Computed values

We ran DFT (r2SCAN) on Sr2CrPt3As4 (space group P-4m2) and found that its electrons per atom (filled shells, Cr 3d) is 5.0, its band centre from the Fermi level (filled shells, Cr 3d) is -1.88 eV, its electrons per atom (filled shells, Pt 5d) is 9.0, its band centre from the Fermi level (filled shells, Pt 5d) is -3.73 eV, its electrons per atom (filled shells, As 4s) is 1.7 and its band centre from the Fermi level (filled shells, As 4s) is -11.53 eV.